Computed values

LaNi5Zn7 (Imm2, #44) by r2SCAN -> absorptive part of the interband relative permittivity at 3 eV 13, absorptive part of the interband relative permittivity at 5 eV 6.2
LiYb4AuO8 (Cmmm) by r2SCAN -> net magnetization 0.00 μ_B/atom
Mg4RhPtSn2 (P-6m2, #187) by r2SCAN -> absorptive part of the interband relative permittivity at 3 eV 12, absorptive part of the interband relative permittivity at 5 eV 7.4
CdAlSbSe (I212121) by r²SCAN+rVV10 -> ΔH_f -0.47 eV/atom
MnFe2IrO6 (Pna21) by r²SCAN+U -> calculated density 6.88 g/cm³, energy above the lowest-energy combination of other phases 118 meV/atom
BaAg2BSe4 (I-42m, #121) by r2SCAN -> unscreened Drude ħω_p 2.24 eV, lowest plasmon energy 14.01 eV, α_s (opaque sample) 75 %, luminous transmittance T_lum for a 10 nm thin film 88 %, bandwidth of hyperbolic dispersion 0.00 eV, mean interband ε″ (800–2500 nm) 8.3
Rb2Tl2PdO6 (C2/m) by r2SCAN -> rms vibrational amplitude of Rb in the a direction at 298 K 0.134 Å, √⟨u_b²⟩ of Rb at 298 K 0.144 Å, rms displacement of Rb along c at 298 K 0.109 Å, rms vibrational amplitude of Tl in the a direction at 298 K 0.072 Å, √⟨u_b²⟩ of Tl at 298 K 0.071 Å, rms displacement of Tl along c at 298 K 0.103 Å
ordered Mg0.5Cd0.5GeP2 (I-4, #82) by HSE06 -> calculated band-gap energy 2.18 eV
MgTe6O13 (R-3, #148) by HSE06 -> calculated band-gap energy 4.26 eV
TmNiSn (Pnma, #62) by r2SCAN (remark: metallic, and in good metals electrons carry most of the heat) -> Pugh's ratio B/G 2.18, speed of sound (longitudinal) 4.11 km/s, sound velocity v_T (shear mode) 2.19 km/s, average sound velocity 2.45 km/s, characteristic Debye temperature Θ 271 K, κ_min 0.65 W m⁻¹ K⁻¹
ordered Cd0.8Zn0.2O (R3m, #160), negative charge carriers (e⁻) by HSE06 + SOC -> Seebeck coefficient α for a doping density of 1e+18/cm³ at 900 K -418 μV/K, Seebeck coefficient α for a doping density of 1e+19/cm³ at 900 K -230 μV/K, Seebeck coefficient α for a doping density of 1e+20/cm³ at 900 K -84 μV/K
ordered Rb0.8Na0.2I (Immm, #71) by r2SCAN -> calculated band-gap energy 4.26 eV
BaSe2 (C2/c, #15) by r²SCAN+rVV10 and r²SCAN -> frequency of the most intense IR-active phonon 121 cm^-1, absolute infrared intensity of the most intense band 95.9 km/mol, IR intensity summed over all modes 273 km/mol, largest ω_LO among the polar modes 159 cm^-1
HoScS3 (Pnma, #62) by r2SCAN -> Bader partial charge averaged over Ho sites 2.00 e, Bader partial charge averaged over Sc sites 1.87 e, Bader partial charge averaged over S sites -1.29 e
CuAgB2Se4 (P-1, #2) by PBEsol (remark: doubtful: the cell and its end members may not have kept one structure) -> CuBSe2–AgBSe2 mixing energy (C2/m endmembers as reference) 1.810 meV/atom
Ba4Pd3Ga (Pmm2, #25) by r2SCAN -> R(450 nm) 42 %, R(550 nm) 43 %, R(633 nm) 46 %, R(650 nm) 47 %
In3GaBSb5 (R3m) by PET-OMat-S (machine-learned potential) -> C44 19.36 GPa, Poisson's ratio (Voigt–Reuss–Hill average) 0.305, Vickers hardness (empirical model) 2.907 GPa, longitudinal wave velocity of the polycrystalline aggregate 3.545 km/s, S-wave velocity of the polycrystalline material 1.878 km/s, Θ_D (elastic) 198.0 K
Ba2GeSi (Amm2) by r2SCAN -> bulk resistivity times mean free path along the axis where the product is largest 172 ×10⁻¹⁶ Ω m²
P42/nmc ZrO2(101) on Fm-3m Al(111) by r²SCAN+rVV10 (remark: it rests on a soft mode; this method missed its lab check) -> total (electronic + ionic) out-of-plane dielectric constant of the film 48.6
CaxSr1−xSiO3 (x = 0.375) (P-1, #2), random solid solution by HSE06 -> calculated band-gap energy 6.29 eV
BaCu2GeSe4 (P3121, #152) by r²SCAN+rVV10 (remark: without LO-TO splitting) -> highest Γ-point phonon frequency 277 cm^-1
Ca2RuO4 (Cmce, #64) by r2SCAN -> mean combined spin moment of each Ru atom and the polarization it induces 1.99 μ_B
Li2Ge3B12 (P42/mmc, #131) by r2SCAN -> calculated density 3.69 g/cm³, energy above the lowest-energy combination of other phases 207 meV/atom, cohesion energy 5.21 eV/atom, DOS(E_F) 0.01 per eV per atom
ordered BaHf0.125Ti0.875O3 (I4mm, #107) by HSE06, of the electrons alone, at long wavelengths -> linear birefringence 0.086, refractive index 2.202
CsSb2F7 (C2/c, #15) by r2SCAN -> frequency of the most intense IR-active phonon 516 cm^-1, absolute infrared intensity of the most intense band 415 km/mol, IR intensity summed over all modes 2728 km/mol, largest ω_LO among the polar modes 570 cm^-1
MgMnBr4 (P2/m) by r²SCAN+U+rVV10 -> Mn NQCC (absolute value) 2.94 MHz, highest nuclear quadrupole resonance frequency of manganese 0.857 MHz
Pd16S7(110)/RbTbSe2(10-14) by r²SCAN+rVV10 (remark: this method failed a lab check: work of separation) -> work per unit area to separate the interface into two free surfaces 1.16 J/m^2
Sr4CuMn2O9 (P1, #1) by r²SCAN+U -> ΔH_f -2.51 eV/atom
Ba2ZnRhO6 (Fm-3m, #225) by r2SCAN (remark: without LO-TO splitting) -> highest Γ-point phonon frequency 674 cm^-1
MoO2 (Fm-3m, #225) by r²SCAN+U -> calculated density 7.06 g/cm³; vs experiment: MoO2 (P21/c): density 6470 kg/m³ (298 K)
AuPbCl3 (Pm, #6) by r2SCAN -> lowest q = 0 optical phonon frequency ν_opt (minus sign if imaginary) 41.90 cm^-1, average electronic part of the relative permittivity 3.573, n_∞ (orientational average) 1.890
Y5SnTe5 (C2/m, #12) by r²SCAN+rVV10 -> average QTAIM atomic volume of Y 16.8 Å³, average QTAIM atomic volume of Sn 42.5 Å³, average QTAIM atomic volume of Te 44.1 Å³